First-principles data

Ba2Cu2ThTe5 (space group C2/m) by r2SCAN+rVV10 => m_e* (DOS) 0.48 m_e, CB effective density of states at 300 K 8.4e+18 cm⁻³, energy separation to the next conduction band 0.89 eV, hole effective mass 0.84 m_e, effective hole mass for density of states calculations 1.3 m_e, 300 K effective density of valence-band states N_V 3.8e+19 cm⁻³
LaCu4In (space group Cmmm) by GGA-PBEsol => DOS within ~0.2 eV of E_F 0.531 states/eV per atom
anti-K2NiF4-type Sr4P2O, conduction-band electrons by HSE06 + spin-orbit coupling => S (600 K, doping 1e+18 cm⁻³) -452 μV K⁻¹, S (600 K, doping 1e+19 cm⁻³) -258 μV K⁻¹, S (600 K, doping 1e+20 cm⁻³) -97 μV K⁻¹
PbMgTeO6 (space group P-31c) by r²SCAN => in-plane (ab) electron effective mass 0.25 m_e, electron effective mass m_e* along the c direction 0.20 m_e
Ni5GaP (space group P4/mmm), on the lattice of Pd5GaP by GGA-PBEsol => elastic stiffness c33 79.21 GPa, elastic stiffness c44 32.31 GPa, Voigt-Reuss-Hill Poisson ratio ν_VRH 0.144, longitudinal wave velocity of the polycrystalline aggregate 3.655 km/s, polycrystalline transverse sound velocity 2.358 km/s, elastic Debye temperature θ_D 316.3 K
La2ZrO5 (space group Pnma) by r²SCAN => rms vibrational amplitude of lanthanum along a single axis at T = 0 K 0.036 angstrom, rms vibrational amplitude of zirconium along a single axis at T = 0 K 0.033 angstrom, rms vibrational amplitude of oxygen along a single axis at T = 0 K 0.060 angstrom
indium oxide, diffusion of interstitial Pt, bixbyite, doubly positive by HSE (remark: r2SCAN's barrier changed by +0.32 eV from the smaller supercell to the larger, so it may not be converged in the cell's size; r2SCAN's value in the smaller cell, where this and the later corrections are taken, differs from the larger cell's by 0.32 eV; In earlier runs, with structures that HSE06 relaxed itself, its barrier was 1.31 eV, so r2SCAN's may not suit this or the later methods; this method missed its lab check) => migration energy E_m for 3D transport 1.21 eV
ordered Mg0.5Zn0.5Se (space group I-42d) by r2SCAN+rVV10 => Zn 3d orbital occupancy per atom 10, centroid of the occupied Zn 3d PDOS (E_VBM = 0) -5.97 eV, Se 4p orbital occupancy per atom 5.3, centroid of the occupied Se 4p PDOS (E_VBM = 0) -1.89 eV
Al2GeSe (space group Pmmm) by r²SCAN => density 4.514 g/cc, average distance from each atom to its closest neighbor 2.641 angstrom, average distance d_avg from Al to the 6 nearest atoms 2.668 angstrom
Y2GeTaN5 (space group Cmc2_1), conduction-band electrons by HSE06 + spin-orbit coupling => maximum PF/τ at 300 K 3.7 ×10¹⁰ W/(m K² s), maximum PF/τ at 600 K 10 ×10¹⁰ W/(m K² s), maximum PF/τ at 900 K 19 ×10¹⁰ W/(m K² s)
Sc6As2Te3Se (space group C2/m) by r²SCAN => partial DOS of Sc 3d states at E_F per eV and Sc atom 0.83, partial DOS of As 4s states at E_F per eV and As atom 0.005, partial DOS of As 4p states at E_F per eV and As atom 0.050, partial DOS of Te 5s states at E_F per eV and Te atom 0.005, partial DOS of Te 5p states at E_F per eV and Te atom 0.074, partial DOS of Se 4p states at E_F per eV and Se atom 0.033
cubic PbTe(100)/cubic InP(110) interface by r2SCAN+rVV10 with HSE06 band edges => ΔE_v (film relative to the substrate) 0.498 eV
Li2YNpS4 (space group P2/m) by r²SCAN => m_e* (DOS) 0.80 m_e, CB effective density of states at 300 K 1.8e+19 cm⁻³, energy separation to the next conduction band of the same spin 0.03 eV, hole effective mass 3.7 m_e, effective hole mass for density of states calculations 3.8 m_e, 300 K effective density of valence-band states N_V 1.9e+20 cm⁻³
HfPtAl (space group P-62m) by PBEsol + spin-orbit coupling => critical temperature T_c (Coulomb pseudopotential μ* = 0.10) 2.7 K, critical temperature T_c (Coulomb pseudopotential μ* = 0.16) 1.3 K
Gd3Y5O12 (space group P1) by r²SCAN => elastic tensor component C44 65.4 GPa, elastic tensor component C55 59.1 GPa, elastic tensor component C66 58.9 GPa, elastic tensor component C14 -0.4 GPa, elastic tensor component C15 -0.3 GPa, elastic tensor component C16 -0.3 GPa
TaAg3Po4 (space group P-43m) by r2SCAN+rVV10 => ΔE_f 0.01 eV atom⁻¹